DFT results

| crystal | space group | system | method | remark | result |
|---|---|---|---|---|---|
| rutile HfO2 | P42/mnm | +1% biaxial strain in the (001) plane | DFT-r2SCAN | - | ε_zz (z normal to the (001) plane) -0.610 % |
| Ba3Ge2N2 | P21/m | - | r2SCAN+rVV10 | - | ε_2 at 3 eV excluding the intraband (Drude) term 7.1; ε_2 at 5 eV excluding the intraband (Drude) term 5.7 |
| BaMg2P2(10-11)/cubic SrZrO3(100) interface | - | - | r2SCAN+rVV10 | - | interfacial work of separation 1.41 J/m^2; shortest film–substrate distance 2.21 Å; interfacial dipole 0.336 eV |
| Nd(SO4)(OH) | P21/c | samarium incorporated on the neodymium sublattice (Sm_Nd), at the chemical potential limit most favorable to the defect | r2SCAN with HSE06 band edges | further charges may be stable | E_form (E_F at midgap) 0.06 eV |
| LiMgGe | Pmmn | - | DFT-r2SCAN | - | Ge 4s projected DOS at the Fermi level (states/eV per Ge atom) 0.021; Ge 4p projected DOS at the Fermi level (states/eV per Ge atom) 0.35 |
| MgAg5 | P-62m | - | DFT-r2SCAN | - | phonon-limited basal-plane resistivity at 300 K 3.439 μΩ-cm; phonon contribution to the c-axis resistivity at 300 K 3.081 μΩ-cm; electron-phonon coupling constant λ 0.196; electron mean free path (EMFP) at 300 K 30.86 nm |
| Zn0.867Mg0.133O | P63mc | random solid solution | DFT-r2SCAN | - | mixing energy -1.9 meV/atom; interaction parameter Ω -0.032 eV per shared site; crystallographic density D_x 5.34 g/cc; volume in excess of the Vegard's law prediction 0.0 % |
| Ca2Au2Al3 | C2/m | - | DFT-r2SCAN | - | bulk resistivity times mean free path along the axis where the product is largest 20.0 ×10⁻¹⁶ Ω m² |
| Sc4Nb4Sn3Ge | I4mm | - | HISS+SOC | - | electronic DOS in a window of about ±0.4 eV centered on the Fermi energy 0.627 states/eV per atom |
| Mg4Ag2Ga5 (110) surface | P2/m | - | DFT-r2SCAN | - | γ_surf 0.8 J/m^2 |
| Zr2IrPt5 | Pbam | - | DFT-r2SCAN | - | ΔE_f -1.1 eV atom⁻¹ |
| CuScS2 | P3m1 | valence-band holes | HSE06 + SOC | - | Seebeck coefficient α for a doping density of 1e+18/cm³ at 300 K 586 μV/K; Seebeck coefficient α for a doping density of 1e+19/cm³ at 300 K 389 μV/K; Seebeck coefficient α for a doping density of 1e+20/cm³ at 300 K 199 μV/K; Seebeck coefficient α for a doping density of 1e+21/cm³ at 300 K 54 μV/K |